trigonal NbWS2Se2 (P-3m1) by rVV10 => cell volume 248.0 Å³, number of atoms in the cell 12